Calculated properties

| crystal | space group | functional | result |
|---|---|---|---|
| Mn$_{7}$Co | Im-3m, no. 229 | r2SCAN meta-GGA | magnetic moment per formula unit 5.70 μB |
| Pt$_{4}$Cu | I4/m, no. 87 | r2SCAN meta-GGA | total magnetic moment per formula unit 0.00 μB |
| TaNBr | Pmmn, no. 59 | r²SCAN+rVV10 | net magnetic moment 0.00 μB per formula unit |
| Ti2Ni3Ge | P63/mmc | r2SCAN meta-GGA | net magnetic moment 1.82 μB per formula unit |
| Y$_{2}$CClF | R3m, no. 160 | r²SCAN+rVV10 | total magnetic moment 0.00 μB/formula unit |
| Zn$_{7}$Be$_{24}$SnTe$_{32}$ | P-43m, no. 215 | r²SCANh | total magnetic moment per formula unit 0.00 μB |
| Zr$_{3}$InN | Pm-3m, no. 221 | DFT (PBEsol) | total magnetic moment 0.00 μB/formula unit |
| CuGa3As2Se2 | P-4m2 | r²SCAN+rVV10 | net moment per formula unit 0.00 μB |
| AgCu$_{2}$SbS$_{4}$ | I-42m, no. 121 | r2SCAN meta-GGA | net magnetic moment 0.00 μB per formula unit |
| SrIr2Si2 | I4/mmm | r2SCAN meta-GGA | magnetic moment 0.00 μB per formula unit |
| monazite cerous phosphate | - | PBE0 | total magnetic moment per formula unit 1.00 μB |
| TiVGe | P-62m, no. 189 | TPSS | net moment 0.80 μB/formula unit |